{"compound": "ScCrN2", "space_group": "R-3m", "system": "(11-26) surface, ending in N over ScCr", "method": "r2SCAN meta-GGA", "outward displacement of the outermost N atoms relative to the slab centre [Å]": -0.21}
{"compound": "hexagonal YSi2(0001) slab", "system": "terminated by a half-occupied layer of Si over Y", "method": "r2SCAN meta-GGA", "outward displacement of the outermost Si atoms relative to the slab centre [Å]": -0.17}
{"compound": "La2IrIn8(113) slab", "space_group": "P4/mmm, #123", "system": "terminated by 2 In over LaIn", "method": "r2SCAN meta-GGA", "outward displacement of the outermost In atoms relative to the slab centre [Å]": -0.01}
{"compound": "inverse spinel CuGa2O4(001) slab", "space_group": "Imma, #74", "system": "terminated by a half-occupied layer of Ga over 2 O", "method": "r2SCAN meta-GGA", "outward displacement of the outermost Ga atoms relative to the slab centre [Å]": -0.53}
{"compound": "clausthalite (PbSe)", "system": "(100)-oriented surface, terminated by PbSe over PbSe", "method": "r2SCAN+rVV10", "outward displacement of the outermost Pb atoms relative to the slab centre [Å]": -0.09, "outward displacement of the outermost Se atoms relative to the slab centre [Å]": -0.05}
{"compound": "Co2(SeO3)F2(011) slab", "space_group": "Pnma, #62", "system": "terminated by O over Se", "method": "r2SCAN+U", "outward displacement of the outermost O atoms relative to the slab centre [Å]": -0.06}
{"compound": "rutile SnO2", "space_group": "P42/mnm", "system": "(101) surface, ending in O over Sn", "method": "r2SCAN meta-GGA", "outward displacement of the outermost O atoms relative to the slab centre [Å]": 0.02}
{"compound": "Sc3Si(110) slab", "space_group": "P42/n, #86", "system": "terminated by Sc over Sc and Si", "method": "r2SCAN meta-GGA", "outward displacement of the outermost Sc atoms relative to the slab centre [Å]": -0.14}
{"compound": "Ba2CrO5(20-1) slab", "space_group": "C2/m, #12", "system": "terminated by 2 O over Cr", "method": "r2SCAN meta-GGA", "outward displacement of the outermost O atoms relative to the slab centre [Å]": -0.34}
{"compound": "HoPdIn(10-10) slab", "space_group": "P-62m, #189", "system": "terminated by a half-occupied layer of HoPdIn over In", "method": "r2SCAN meta-GGA", "outward displacement of the outermost Pd atoms relative to the slab centre [Å]": -0.27, "outward displacement of the outermost In atoms relative to the slab centre [Å]": 0.14, "outward displacement of the outermost Ho atoms relative to the slab centre [Å]": -0.35}
{"compound": "TiRuGe(110) slab", "space_group": "Ima2, #46", "system": "terminated by a half-occupied layer of Ru over Ti", "method": "r2SCAN meta-GGA", "outward displacement of the outermost Ru atoms relative to the slab centre [Å]": -0.55}
{"compound": "defect chalcopyrite ZnGa2Te4(100) slab", "system": "terminated by 2 Te over ZnGa2", "method": "r2SCAN+rVV10", "outward displacement of the outermost Te atoms relative to the slab centre [Å]": 0.11}
{"compound": "InRu2O6(0001) slab", "space_group": "P-3m1, #164", "system": "terminated by In over 3 O", "method": "r2SCAN meta-GGA", "outward displacement of the outermost In atoms relative to the slab centre [Å]": 0.11}
{"compound": "ScNiAl2(021) slab", "space_group": "Cmcm, #63", "system": "terminated by Sc over Al", "method": "r2SCAN meta-GGA", "outward displacement of the outermost Sc atoms relative to the slab centre [Å]": -0.15}
{"compound": "Na2MgSn(10-10) slab", "space_group": "P63/mmc, #194", "system": "terminated by a half-occupied layer of Mg over Na2Sn", "method": "r2SCAN meta-GGA", "outward displacement of the outermost Mg atoms relative to the slab centre [Å]": -0.34}
{"compound": "Ba2SrPt(010) slab", "space_group": "Pnna, #52", "system": "terminated by a half-occupied layer of Sr over Ba", "method": "r2SCAN meta-GGA", "outward displacement of the outermost Sr atoms relative to the slab centre [Å]": -0.21}
{"compound": "BaCaMgSbAs(100) slab", "space_group": "Cmc21, #36", "system": "terminated by BaCaMgSbAs over BaCaMgSbAs", "method": "r2SCAN+rVV10", "outward displacement of the outermost Ca atoms relative to the slab centre [Å]": -0.29, "outward displacement of the outermost Sb atoms relative to the slab centre [Å]": 0.32, "outward displacement of the outermost Ba atoms relative to the slab centre [Å]": -0.04, "outward displacement of the outermost Mg atoms relative to the slab centre [Å]": -0.07, "outward displacement of the outermost As atoms relative to the slab centre [Å]": -0.35}
{"compound": "Mg5Pt4Au", "space_group": "P4/mmm", "system": "(101) surface, ending in MgPt over MgPt and MgAu", "method": "r2SCAN meta-GGA", "outward displacement of the outermost Mg atoms relative to the slab centre [Å]": -0.04, "outward displacement of the outermost Pt atoms relative to the slab centre [Å]": -0.25}
{"compound": "Ag2BeSnS4(100) slab", "space_group": "I-4, #82", "system": "terminated by S over S", "method": "r2SCAN meta-GGA", "outward displacement of the outermost S atoms relative to the slab centre [Å]": 0.13}
{"compound": "C12H12Cl4Cu2N6(001) slab", "space_group": "C2/c, #15", "system": "terminated by H over CH, H (out of CuH), C (out of C2H), C, Cl, N, C (out of CCl), CH (out of C2H), Cu (out of CuH), C and NH2Cl", "method": "r2SCAN+rVV10", "outward displacement of the outermost H atoms relative to the slab centre [Å]": 0.21}
{"compound": "CaTi2O5(111) slab", "space_group": "Pbam, #55", "system": "terminated by Ca over 2 O", "method": "r2SCAN meta-GGA", "outward displacement of the outermost Ca atoms relative to the slab centre [Å]": -0.22}
{"compound": "CaTaO2N(110) slab", "space_group": "Pmc21, #26", "system": "terminated by O over Ta, O and Ca2ON", "method": "r2SCAN meta-GGA", "outward displacement of the outermost O atoms relative to the slab centre [Å]": -0.12}
{"compound": "YScO2S(100) slab", "space_group": "P4mm, #99", "system": "terminated by a half-occupied layer of YO over ScOS", "method": "r2SCAN meta-GGA", "outward displacement of the outermost Y atoms relative to the slab centre [Å]": -0.30, "outward displacement of the outermost O atoms relative to the slab centre [Å]": -0.02}
{"compound": "double perovskite NaNd2IrO6(11-3) slab", "system": "terminated by O over 2 O", "method": "r2SCAN meta-GGA", "outward displacement of the outermost O atoms relative to the slab centre [Å]": -0.15}